Simulation summary

MACE-MPA-0+D3(BJ) (machine-learned potential) predicts that SeTeZn₂ in #8 has a cell volume of 407.9 Å³, a number of atoms in the cell of 16 and a volume per atom of 25.50 Å³.

MACE-MPA-0 (machine-learned potential) gives CdO₂Zn in #65 a volume of the conventional unit cell of 245.2 Å³ and a number of formula units Z of 4.

r2SCAN gives CuF₆HgRb in #216 a volume of the unit cell (36 atoms) of 576.7 Å³ and a volume per atom of 16.02 Å³.

PBEsol gives CdLaZn₄ in #123 a conventional cell volume (Z = 1) of 111.4 Å³.

r2SCAN predicts that MgHg6Te7 in R3m has a cell volume V (hexagonal axes) of 1483 Å³, a number of formula units Z of 3 and a volume per atom of 35.32 Å³.

r2SCAN gives InPdY₂ in #225 a unit-cell volume (16 atoms) of 386.7 Å³ and a volume per atom of 24.17 Å³.

PBEsol gives Co₂NiPt in #65 a unit cell volume of 94.20 Å³ and a number of formula units Z of 2.

HSE06 predicts that Ag2CdSiS3Se in Cm has a unit cell volume (16 atoms) of 372.7 Å³ and a volume per atom of 23.29 Å³.

r2SCAN gives tungsten triselenide in #57 a volume of the conventional unit cell (16 atoms) of 668.1 Å³.

vdW-DF-cx predicts that GdRh2 in Fd-3m has a volume of the unit cell (Z = 8) of 417.6 Å³.

r2SCAN predicts that Br₃ClK₂Sr in #58 has a volume of the unit cell of 998.5 Å³, a number of atoms in the cell of 28 and a volume per atom of 35.66 Å³.

r²SCAN+rVV10 gives LuOBr in Pmmn a volume of the unit cell of 135.8 Å³, a number of formula units Z of 2 and a volume per atom of 22.64 Å³.

PET-MAD-S 1.6 (machine-learned potential) gives B1 calcium selenide a unit cell volume of 210.0 Å³ and a number of atoms in the cell of 8.

r²SCAN+rVV10 gives Ag₂GeMg₇Te₁₀ in #3 a unit cell volume of 655.0 Å³, a number of formula units Z of 1 and a volume per atom of 32.75 Å³.

r2SCAN gives B₄CoTa₃ in #141 a volume of the unit cell of 659.2 Å³ and a number of atoms in the cell of 64.

r2SCAN predicts that F₂HTm in #164 has a cell volume (Z = 1) of 52.80 Å³.

LDA predicts that TlCdBiCl6 in P312 has a unit cell volume (Z = 1) of 261.1 Å³.

PBE gives Y2Ti2O5S2 in I4/mmm a unit cell volume (22 atoms) of 330.7 Å³.

PET-OMat-S (machine-learned potential) gives NiPd₃Si₈ in #221 a conventional cell volume of 187.0 Å³, a number of formula units Z of 1 and a volume per atom of 15.58 Å³.

r2SCAN gives Mg3ZnW4O16 in C2 a cell volume of 526.4 Å³ and a number of formula units Z of 2.

PBEsol gives ErSi2 in P6/mmm a conventional cell volume (Z = 1) of 53.23 Å³.

HSE06 gives CoIrTa₁₀ in #12 a unit cell volume (Z = 2) of 410.1 Å³ and a volume per atom of 17.09 Å³.

PET-OMat-S (machine-learned potential) gives CuIn₂Pd₃ in #123 a volume of the unit cell of 99.21 Å³, a number of atoms in the cell of 6 and a volume per atom of 16.53 Å³.

HSE06 predicts that AlInSe₃ in #169 has a conventional cell volume (30 atoms) of 823.2 Å³.

optB88-vdW gives cubic tin(II) telluride a volume of the unit cell of 264.0 Å³, a number of formula units Z of 4 and a volume per atom of 33.00 Å³.

MACE-MPA-0 (machine-learned potential) predicts that Ga₃Pt₅ in #65 has a cell volume V (Z = 2) of 242.8 Å³.

SevenNet-0 (machine-learned potential) predicts that Si4AsN3O2 in P1 has a volume of the unit cell (10 atoms) of 138.6 Å³.

LDA gives Mg₂Se₂Te₃Zn₃ in #160 a volume of the conventional unit cell (hexagonal axes) of 809.9 Å³ and a number of atoms in the cell of 30.

GAM gives GeSi₁₁ in #5 a unit cell volume of 437.3 Å³ and a number of formula units Z of 2.

r2SCAN gives Ba3STe2 in P-3m1 a volume of the unit cell of 240.4 Å³ and a number of atoms in the cell of 6.

PBEsol predicts that O₆PtSeSr in #149 has a unit cell volume of 118.9 Å³, a number of atoms in the cell of 9 and a volume per atom of 13.22 Å³.

SevenNet-l3i5 (machine-learned potential) gives CoNi₂Pb in #123 a cell volume (Z = 1) of 54.79 Å³ and a volume per atom of 13.70 Å³.